DFT results

Formula, Space group, Functional, N(E_F) [per eV per atom]
scandium aluminum silicide (Sc3AlSi2), "Immm, No. 71", r²SCAN, 0.56
calcium copper silicide (Ca2Cu3Si), "R-3m, No. 166", r²SCAN, 0.41
rubidium manganese selenide (Rb2MnSe3), "Cmcm, No. 63", r2SCAN+rVV10, 0.093
intermetallic Sc4FeBi, "C2/c, No. 15", r²SCAN, 0.55
scandium hafnium titanium arsenide (ScHfTi2As2), "I4mm, No. 107", r²SCAN, 0.41
titanium iron germanide (TiFe6Ge6), "P6/mmm, No. 191", r²SCAN, 0.16
Hf2CoP, P21/m, r²SCAN, 0.60
intermetallic ZrTiCr4, "F-43m, No. 216", r²SCAN, 0.44
intermetallic Cu2AgAu, "Fm-3m, No. 225", r²SCAN, 0.28
intermetallic YFe2Al9, "I41/amd, No. 141", r²SCAN, 0.44
intermetallic TiRuRhGa, "F-43m, No. 216", r²SCAN, 0.065
intermetallic NiPt5, "Cmmm, No. 65", r²SCAN, 1.03
intermetallic La2Rh7, "P63/mmc, No. 194", r²SCAN, 0.96
Sr2NiPt2, Immm, r²SCAN, 0.45
intermetallic CoRh6Pt2, "C2/m, No. 12", r²SCAN, 1.20
MnTa3Te8, R3m, r2SCAN+rVV10, 0.41
La3SbAsO, "P21/m, No. 11", r2SCAN+rVV10, 0.40
terbium nickel phosphide (Tb2Ni12P7), "P-6, No. 174", r²SCAN, 0.47
NiSn2, Cmce, r²SCAN, 0.39
intermetallic Ba4Ag3Al, "Pmm2, No. 25", r²SCAN, 0.66
Sr2Bi2Ti2OF2, I4/mmm, r²SCAN, 0.059
intermetallic Y2Cu2Zn, "Immm, No. 71", r²SCAN, 0.65
calcium tin nitride (Ca3Sn2N2), "P21/m, No. 11", r²SCAN, 0.17
intermetallic LaPd2Au2Zn, "Cmmm, No. 65", r²SCAN, 0.42